4H-SiC, Cl-Mg pair (Cl$_{C}$–Mg$_{Si}$)
functional: HSE06
remark: at or just beyond a band edge in HSE06
transition level above valence band (+2/+1): 0.00 eV
transition level below conduction band (+2/+1): 3.14 eV

monoclinic AgPd(SO$_{4}$)$_{2}$ (C2/m, #12), at 300 K
functional: r2SCAN
frequency below which heat is carried (90%): 216 cm-1

AgGaP2S6 (C2)
functional: HLE17
electron effective mass: 0.49 m_e

Sr3MgO (Pm-3m)
functional: PBEsol
volume: 29 Å³/atom

tetragonal MgTi$_{4}$Co$_{5}$ (P4/mmm, #123)
functional: PBEsol+DMFT
largest lasting moment of a d shell in the paramagnet: 0.414 μB
largest instantaneous moment of a d shell: 1.624 μB
mass enhancement of the quasiparticles: 1.532

orthorhombic TiTa$_{2}$Ru (Immm, #71)
functional: PET-MAD-S 1.6 (machine-learned potential)
lowest optical phonon at the zone centre (negative if imaginary): 139.8 cm⁻¹

orthorhombic Zn$_{3}$Al$_{5}$ (Cmmm, #65)
functional: PBEsol
density of states within about 0.2 eV of the Fermi level: 0.336 states/eV per atom

monoclinic TaCoPd (C2/m, #12)
functional: r2SCAN
field gradient Vzz (Ta): 7.34 ×10²¹ V/m²
field gradient's asymmetry (Ta): 0.29
quadrupole coupling size (Ta): 563 MHz
highest NQR line (Ta): 120 MHz
field gradient Vzz (Co): -0.57 ×10²¹ V/m²
field gradient's asymmetry (Co): 0.22

monoclinic Rb$_{2}$Bi$_{2}$(SeO$_{3}$)$_{3}$F$_{2}$ (Cm, #8), hole transport
functional: r2SCAN + spin-orbit coupling
Seebeck coefficient at 600 K (doping 1e+18 per cm³): 716 μV/K
Seebeck coefficient at 600 K (doping 1e+19 per cm³): 518 μV/K
Seebeck coefficient at 600 K (doping 1e+20 per cm³): 320 μV/K
Seebeck coefficient at 600 K (doping 1e+21 per cm³): 119 μV/K

monoclinic CdMnBr$_{4}$ (P2/m, #10)
functional: r2SCAN+U+rVV10 shifted to the HSE06 gap
onset of direct absorption at 1 per μm: 4.50 eV
calculated onset above band gap: 0.60 eV
onset of direct absorption at 10 per μm: 5.06 eV
direct absorption at 589 nm: 0.00 per μm
efficiency of an ideal solar cell 0.5 μm thick by direct absorption: 0.0 %

β-PbO
functional: r2SCAN+rVV10
mean phonon frequency (Pb): 90 cm-1
mean phonon frequency (O): 341 cm-1

rhombohedral Au$_{2}$SnSb (R$\bar{3}$m, #166), +1.5% biaxial strain in the (11-20) plane
functional: PET-OMat-S (machine-learned potential)
remark: without LO-TO splitting
highest zone-center phonon: 115 cm-1